Simulation summary

Crystal; Symmetry; Theory; Result
MgVRuIr; F4̄3m; r2SCAN; "occupation n_3d per V atom 3.8; DOS-weighted average of E − E_F over occupied V 3d states -2.85 eV; occupation n_4d per Ru atom 7.6; DOS-weighted average of E − E_F over occupied Ru 4d states -2.72 eV; occupation n_5d per Ir atom 8.1; DOS-weighted average of E − E_F over occupied Ir 5d states -3.54 eV"
BaPd₁₂Si₆; R3̄m; r2SCAN; "occupation n_5p per Ba atom 6.0; DOS-weighted average of E − E_F over occupied Ba 5p states -13.73 eV; occupation n_4d per Pd atom 9.3; DOS-weighted average of E − E_F over occupied Pd 4d states -3.77 eV; occupation n_3p per Si atom 2.8; DOS-weighted average of E − E_F over occupied Si 3p states -4.32 eV"
CeCrF₅; C2/c; r2SCAN+U; "occupation n_2p per F atom 5.6; F 2p-band center vs. VBM (occupied states) -5.88 eV"
Ag₄Zn₅; I4/mmm; r2SCAN; "occupation n_4d per Ag atom 9.9; DOS-weighted average of E − E_F over occupied Ag 4d states -5.35 eV; occupation n_3d per Zn atom 10; DOS-weighted average of E − E_F over occupied Zn 3d states -7.87 eV"
Na₈P₂S; C2/m; r2SCAN; "occupation n_3p per P atom 4.8; P 3p-band center vs. VBM (occupied states) -0.81 eV; occupation n_3p per S atom 5.4; S 3p-band center vs. VBM (occupied states) -2.54 eV"
Cu2Mn3TiS8; R-3m; r2SCAN; "occupation n_3d per Cu atom 9.6; DOS-weighted average of E − E_F over occupied Cu 3d states -2.56 eV; occupation n_3d per Mn atom 5.2; DOS-weighted average of E − E_F over occupied Mn 3d states -3.72 eV; occupation n_3d per Ti atom 2.6; DOS-weighted average of E − E_F over occupied Ti 3d states -3.39 eV"
ScPt₂Al₂; P2₁/m; r2SCAN; "occupation n_3d per Sc atom 1.7; DOS-weighted average of E − E_F over occupied Sc 3d states -2.64 eV; occupation n_5d per Pt atom 9.0; DOS-weighted average of E − E_F over occupied Pt 5d states -4.08 eV; occupation n_3p per Al atom 2.3; DOS-weighted average of E − E_F over occupied Al 3p states -3.72 eV"
BaCr₂PaO₈; P1̄; r2SCAN+U; "occupation n_5f per Pa atom 1.5; Pa 5f-band center vs. VBM (occupied states) -3.73 eV; occupation n_2p per O atom 4.7; O 2p-band center vs. VBM (occupied states) -3.89 eV"
Ba₂PdCl₆; P2₁/c; r2SCAN+rVV10; "occupation n_5p per Ba atom 6.0; Ba 5p-band center vs. VBM (occupied states) -11.04 eV; occupation n_4d per Pd atom 8.8; Pd 4d-band center vs. VBM (occupied states) -1.66 eV; occupation n_3p per Cl atom 5.6; Cl 3p-band center vs. VBM (occupied states) -2.01 eV"
Sr3MoO6; P21/c; r2SCAN; "occupation n_4d per Mo atom 3.3; Mo 4d-band center vs. VBM (occupied states) -3.82 eV; occupation n_2p per O atom 5.1; O 2p-band center vs. VBM (occupied states) -1.65 eV"
Ca2Cu3ZnSn4; P-4m2; r2SCAN; "occupation n_3d per Cu atom 9.8; DOS-weighted average of E − E_F over occupied Cu 3d states -3.28 eV; occupation n_3d per Zn atom 10; DOS-weighted average of E − E_F over occupied Zn 3d states -7.59 eV; occupation n_5s per Sn atom 1.6; DOS-weighted average of E − E_F over occupied Sn 5s states -7.56 eV"
BaTi₂As₂O; P4/mmm; r2SCAN; "occupation n_4p per As atom 4.2; DOS-weighted average of E − E_F over occupied As 4p states -2.76 eV; occupation n_2p per O atom 4.9; DOS-weighted average of E − E_F over occupied O 2p states -6.41 eV"